Calculations on monoclinic RaPa(PO4)2 [C2/c, no. 15] with r2SCAN yield a field gradient Vzz (Ra) of -18.8 ×10²¹ V/m², a field gradient's asymmetry (Ra) of 0.50, a field gradient Vzz (P) of -0.61 ×10²¹ V/m² and a field gradient's asymmetry (P) of 0.63.
With r2SCAN, we obtain for Y5Sn3 on α-Ga2O3(0001) an interface energy of -4.41 J/m².
With r2SCAN+rVV10, we obtain for monoclinic C5H4MgN2O5 [P21, no. 4] a gap slope with pressure of -42.3 meV/GPa, a calculated gap slope with log volume of 1.49 eV, a calculated least direct gap slope with log volume of 1.09 eV and a hydrostatic bulk modulus of 35.2 GPa.
With r2SCAN+rVV10, we obtain for cubic Na6CaI8 [Fm-3m, no. 225] a mean on site force constant (Na) of 24 N/m, a mean on site force constant (Ca) of 68 N/m and a mean on site force constant (I) of 37 N/m.